Computed values

r2SCAN gives YIr₄Sn₆ (No. 121) a states at the Fermi level of 0.32 per eV per atom.